DFT results

Within r²SCAN, tetragonal BaC2 (I4/mmm) is found to have an ab-plane effective electron mass of 0.60 m0 and a c-axis electron effective mass of 0.39 m0.
Within r2SCAN+rVV10, aluminium monotelluride (P-6m2) is found to have an ab-plane effective electron mass of 0.36 m0 and a c-axis electron effective mass of 1.1 m0.
Within r2SCAN+rVV10, C₃H₄N₈O₄ (P-1) is found to have an electron effective mass at 9° from the c axis of 6.3 m0, an effective electron mass at 13° to the b* axis of 9.6 m0 and an effective mass mn* for electrons 13° away from the a axis of 19 m0.
Within r²SCAN, SrRh₂O₄ (Pmmn) is found to have an effective mass of electrons along the crystallographic a axis of 1.1 m0, a c-axis electron effective mass of 1.1 m0 and an electron m* (∥ b) of 1.3 m0.
Sr₂Cu₃O₄Br₂ (I4/mmm) was studied in r²SCAN, where its ab-plane effective electron mass equals 0.70 m0.
Li4RaAs2 (R-3m) was studied in r²SCAN, where its ab-plane effective electron mass equals 0.46 m0 and its c-axis electron effective mass equals 0.33 m0.
SbICl₄ (P1) was studied in r2SCAN+rVV10, where its effective mass of electrons along the crystallographic a axis equals 0.11 m0, its electron mass 21° off the [111] direction equals 15 m0 and its electron mass 5° off the [01−1] direction equals 48 m0.
NaP₇ (I4₁/acd) was studied in r²SCAN, where its ab-plane effective electron mass equals 3.9 m0 and its c-axis electron effective mass equals 0.97 m0.
minyulite (KAl₂(PO₄)₂F·4H₂O) was studied in r2SCAN+rVV10, where its electron m* (∥ b) equals 0.57 m0, its c-axis electron effective mass equals 0.57 m0 and its effective mass of electrons along the crystallographic a axis equals 0.58 m0.
Na₂HgSnSe₄ (I-4) was studied in r2SCAN+rVV10, where its ab-plane effective electron mass equals 0.25 m0 and its c-axis electron effective mass equals 0.24 m0.
Ba₂AuN (R-3m) was studied in r2SCAN+rVV10, where its ab-plane effective electron mass equals 0.24 m0 and its c-axis electron effective mass equals 0.33 m0.
Within r2SCAN+U+rVV10, RbBa₂CrCl₈ (P-1) is found to have an electron mass 14° off the [1−11] direction of 33 m0.
Within r²SCAN, Na₃LiRu₂O₆ (C2/m) is found to have an electron m* (∥ b) of 9.4 m0, an electron effective mass at 12° from the normal to the ab plane of 11 m0 and an effective mass mn* for electrons 12° away from the a axis of 32 m0.
Within r²SCAN, Ba₂NbN₃ (Cmce) is found to have an effective mass of electrons along the crystallographic a axis of 0.57 m0, a c-axis electron effective mass of 0.77 m0 and an electron m* (∥ b) of 2.4 m0.
TlAlVF₆ (Imma) was studied in r2SCAN+U, where its effective mass of electrons along the crystallographic a axis equals 0.94 m0, its c-axis electron effective mass equals 2.5 m0 and its electron m* (∥ b) equals 2.6 m0.
Within r2SCAN+rVV10, SrGa₂I₆ (R3) is found to have an ab-plane effective electron mass of 0.91 m0.
Within r²SCAN, HgTi(AsO4)2 (C2/m) is found to have an electron m* (∥ b) of 0.94 m0, an effective mass mn* for electrons 2° away from the a axis of 1.9 m0 and an electron effective mass at 2° from the normal to the ab plane of 40 m0.
MnV2Br6 (C2/m) was studied in r2SCAN+U+rVV10, where its electron m* (∥ b) equals 0.68 m0 and its effective mass of electrons along the crystallographic a axis equals 22 m0.
Within r2SCAN+rVV10, PtBrCl₃ (Cc) is found to have an electron effective mass at 18° from the normal to the ab plane of 1.8 m0, an effective mass mn* for electrons 18° away from the a axis of 5.3 m0 and an electron m* (∥ b) of 8.0 m0.
SrNi2F8 (C2) was studied in r2SCAN+U, where its effective mass mn* for electrons 7° away from the a axis equals 2.3 m0, its electron effective mass at 7° from the normal to the ab plane equals 7.3 m0 and its electron m* (∥ b) equals 8.5 m0.
RbTlAu₂Se₂ (Amm2) was studied in r2SCAN+rVV10, where its c-axis electron effective mass equals 0.24 m0, its electron m* (∥ b) equals 1.5 m0 and its effective mass of electrons along the crystallographic a axis equals 1.5 m0.
AgCdAlTe₃ (Cm) was studied in r2SCAN+rVV10, where its electron m* (∥ b) equals 0.11 m0, its electron effective mass at 6° from the c axis equals 0.16 m0 and its electron effective mass at 6° from the normal to the bc plane equals 0.18 m0.
Within r²SCAN, LiBaAlP₂ (C2/m) is found to have an electron m* (∥ b) of 0.16 m0, an electron effective mass at 7° from the c axis of 1.1 m0 and an electron effective mass at 7° from the normal to the bc plane of 2.6 m0.
Within r2SCAN+rVV10, C16H12CdN10O6 (P-1) is found to have an electron mass 21° off the [110] direction of 4.6 m0, an electron mass 14° off the [1−1−1] direction of 9.3 m0 and an electron mass 14° off the [01−1] direction of 20 m0.